Calculated properties

GaCa3N in Pm-3m | r2SCAN | elastic shear modulus: 40 GPa | elastic modulus: 96 GPa
Sn2Ag4La3Ge2 in Immm | r2SCAN | CIE 1976 lightness: 75 | CIE a*: 1 | CIELAB b* (+ yellow, − blue): -2 | CIELAB chroma C*: 2
CaWO4 in I41/a, La on Ca's site | r²SCAN with HSE06 band edges (remark: further charges may be stable) | zero-phonon transition energy for hole capture by the q = 0 defect: 4.46 eV | Franck–Condon relaxation energy on hole trapping by the 0 charge state: 0.98 eV | average phonon energy ⟨ħω⟩ for hole trapping at a defect of charge 0: 85 meV | lower bound on the electron–phonon coupling strength (Huang–Rhys S) for hole capture at defect charge 0: 11.5 | classical energy barrier for hole capture by multiphonon emission at charge 0: 3.09 eV | PL peak position for radiative hole capture by the 0 charge state: 3.48 eV
Ba5Ge2N6 in C2/c | r2SCAN | energy above the convex hull: 7 meV atom⁻¹ | cohesive energy: 4.31 eV per atom | mass density: 5.78 g cm⁻³
AlHgSr in Imm2 | r2SCAN | bulk resistivity times mean free path along the axis where the product is largest: 28.6 ×10⁻¹⁶ Ω m²
Zr7Ca2O16 in R-3 | r2SCAN | phonon cutoff frequency: 788 cm-1 | arithmetic mean of the phonon frequencies: 356 cm-1 | Debye characteristic temperature from the first moment of the phonon spectrum: 683 K | width of the widest forbidden frequency range between phonon bands: 28 cm-1 | phonon zero-point energy EZP: 66.2 meV atom⁻¹ | mass-specific isochoric heat capacity at 298 K: 0.492 J/(g K)
La27.5Mg9.4Hf4.1O58.9 glass | r²SCAN+rVV10 (remark: a learned potential made the glass) | Cahill minimum lattice thermal conductivity at 300 K: 0.78 W/(m K) | κ_min (Cahill-Pohl, high-T limit): 0.85 W/(m K) | longitudinal acoustic (LA) sound velocity vLA: 4.72 km/s | shear wave speed: 2.37 km/s
ordered Mg0.25Zn0.75Se in I-42m | strained cells' levels (r²SCAN, without spin-orbit coupling) | deformation potential constant E1 for electrons: 5.4 eV
BiTlGeS4 in P2_1/c | r²SCAN+rVV10 | mean atoms-in-molecules (AIM) basin volume for Tl: 30.1 Å^3 | mean atoms-in-molecules (AIM) basin volume for Bi: 21.9 Å^3 | mean atoms-in-molecules (AIM) basin volume for Ge: 12.1 Å^3 | mean atoms-in-molecules (AIM) basin volume for S: 28.6 Å^3
cubic ZrO2 (110) covered by In2O3 (110) | r²SCAN+rVV10 with HSE06 band edges | barrier height for holes going from In2O3 to ZrO2: -0.339 eV | barrier height for electrons going from ZrO2 to In2O3: -2.73 eV
Fe3Zr2Ge in P6_3/mmc | r²SCAN, with independent particles | film extinction coefficient at 365 nm: 2.75 | refractive index n of the film at 365 nm: 2.45
RhFe3Y2 in P6_3/mmc | r2SCAN | mean Bader charge on yttrium atoms: 1.48 e | mean Bader charge on iron atoms: -0.45 e | mean Bader charge on rhodium atoms: -1.59 e
ordered Hf0.5Zr0.5NiSn in Pm | r2SCAN | ΔE(VB1–VB2): 0.00 eV
GdAg2O4 in C2/c | r2SCAN | energy above the convex hull: 0.0 meV atom⁻¹ | cohesive energy: 4.49 eV per atom | mass density: 8.06 g cm⁻³
TiSnO4 in Cm | r²SCAN with HSE06 band edges (remark: only lower bounds) | n-type pinning energy below the conduction band minimum: -0.10 eV
SrAgScTe3 in P21/m | r²SCAN+rVV10 | elastic modulus c46: -0.9 GPa
La2SiO7C in P-1 | r2SCAN | optical dielectric constant: 3.46 | ε_ionic: 9.88 | refraction index: 1.86 | birefringence δ: 0.095 | normal-incidence reflectance below the band gap: 0.090 | αel: 15.2 Å³ per formula unit
RhSiTe in P2_1/c, (010) surface plane, outermost layer Si, subsurface Te | r2SCAN | filled surface-state level above Ev: 0.26 eV | surface LUMO depth below the bulk conduction band minimum: 0.15 eV | mean in-plane tensile surface stress: -0.2 N/m
C6H12MnN8O2 in C2/c | r²SCAN+rVV10 | elastic shear modulus: 6.9 GPa | elastic modulus: 18.6 GPa | Poisson's ratio: 0.34 | mass density: 1.72 g cm⁻³ | bulk modulus (K): 18.5 GPa | universal anisotropic index: 2.3
SbVO4 in I4_1/a | r2SCAN | heat of formation: -2.0 eV per atom
HgAgTlF6 in P4_2nm | r2SCAN | CIE 1976 lightness: 35 | CIE a*: 4 | CIELAB b* (+ yellow, − blue): 0.00 | CIELAB chroma C*: 4
ordered GaAs0.875P0.125 in F-43m, substitutional Mn on the Ga site, site multiplicity 16, Wyckoff letter e, coordinates 0.13 0.13 0.13 | r²SCAN with HSE06 band edges (remark: further charges may be stable) | number of unpaired electrons in the 0 charge state: 4 | number of unpaired electrons in the -1 charge state: 5
NiLa4O8 in Cmmm | r²SCAN+U | heat of formation: -3.1 eV per atom
Ga5Ag3Sr2 in P-4m2 | r2SCAN | atomic volume: 22 Å³ per atom